Computed values

When LiCuCo2O4 in C2/m is calculated with DFT (PBEsol), the unit cell volume (16 atoms) is 155.2 Å³ and the volume per atom is 9.698 Å³.

When Cu2ZnGeSe4 in I-4 is calculated with r2SCAN meta-GGA, the unit cell volume (Z = 2) is 348.3 Å³.

We ran PET-OMat-S (machine-learned potential) on Ca$_3$SiN in #221 and found that its unit-cell volume (Z = 1) is 111.0 Å³ and its volume per atom is 22.20 Å³.

When AuNa in #227 is calculated with DFT (PBEsol), the cell volume is 309.5 Å³ and the number of atoms in the cell is 16.

When wurtzite AlAs in P63mc is calculated with DFT (PBE), the unit cell volume (Z = 2) is 94.35 Å³.

When MgZr5Ru6 in Immm is calculated with r2SCAN meta-GGA, the unit cell volume is 405.6 Å³, the number of atoms in the cell is 24 and the volume per atom is 16.90 Å³.

We ran DFT (PBEsol) on Ga$_2$InSb$_3$ in #119 and found that its unit cell volume is 366.5 Å³ and its number of atoms in the cell is 12.

When In$_4$CuNi in #123 is calculated with LAK, the unit cell volume (Z = 1) is 129.4 Å³ and the volume per atom is 21.56 Å³.

We ran r2SCAN meta-GGA on ScPtGa4 in Cmcm and found that its unit cell volume is 413.0 Å³ and its number of atoms in the cell is 24.

When TiHf$_2$Se$_4$Te$_2$ in #156 is calculated with r²SCAN+D3(BJ), the volume of the conventional unit cell is 230.4 Å³ and the number of formula units Z is 1.

We ran r2SCAN meta-GGA on Al$_6$ZnRu$_5$ in #71 and found that its unit cell volume (Z = 2) is 321.4 Å³.

We ran r²SCAN+D3(BJ)-ATM on LaNa$_2$SbTe$_2$S$_2$ in #10 and found that its volume of the conventional unit cell is 229.8 Å³, its number of formula units Z is 1 and its volume per atom is 28.73 Å³.